DFT results

Zr2TiNi in P4/mmm, no. 123 by EAM (force field) → volume of the unit cell 71.72 Å³, number of formula units Z 1
GePbC in I4_1md, no. 109 by PET-MAD-S 1.6 (machine-learned potential) → cell volume (12 atoms) 244.7 Å³
MnS in P6_3/mmc, no. 194 by SevenNet-0 (machine-learned potential) (remark: not the ground state) → unit cell volume (4 atoms) 52.37 Å³
MnSnTa2O8 in C2/m by PBE → unit cell volume 364.8 Å³, number of formula units Z 2
CaNi2AlGa in I-4m2, no. 119 by BEEF-vdW → unit cell volume (Z = 2) 171.4 Å³, volume per atom 17.14 Å³
Ti4AuPN2 in P-6m2 by r2SCAN → volume of the unit cell (Z = 1) 101.9 Å³
NiScThN3 in Imm2, no. 44 by r2SCAN+rVV10 → cell volume (12 atoms) 148.9 Å³
MgIrCuBe in F-43m by r2SCAN → unit cell volume (Z = 4) 199.8 Å³
YCuSTe in P2_1/c, no. 14 by r2SCAN+rVV10 → volume of the conventional unit cell (Z = 4) 341.9 Å³
BaPt2Au3 in P6/mmm by r2SCAN → cell volume 126.1 Å³, number of formula units Z 1
ScTaP2 in P63/mmc by PBEsol → cell volume 132.8 Å³, number of atoms in the cell 8
YNi2Ga4 in I4/mmm, no. 139 by r2SCAN → unit-cell volume 212.3 Å³, number of formula units Z 2
Rh3CuZn4 in I4/mmm, no. 139 by r2SCAN → conventional cell volume (Z = 2) 209.8 Å³
Sc5In2N7 in R-3m, no. 166 by MACE-MPA-0 (machine-learned potential) → unit-cell volume (hexagonal axes) 501.2 Å³, number of formula units Z 3
MgSnO3 in Cmcm by rigid-ion Morse (force field) → conventional cell volume 219.8 Å³, number of atoms in the cell 20
Ca(SH)Br in P6_3mc, no. 186 by r2SCAN+rVV10 → unit cell volume (Z = 2) 194.6 Å³